According to r2SCAN+U, DyCu(TeO3)2Cl (P21/c) has a non-4f contribution to the total magnetic moment of 0.00 μB per formula unit.
According to r2SCAN, TbMgCo4 (F-43m) has a non-4f contribution to the total magnetic moment of 5.57 μB per formula unit, a magnetization excluding 4f moments of 0.75 T and a percent spin polarization at the Fermi level excluding 4f moments of -65.